Simulation summary

Task: estimate the r2SCAN+rVV10 result for kyawthuite (BiSbO$_4$).
Answer: magnetic moment 0.00 μB per formula unit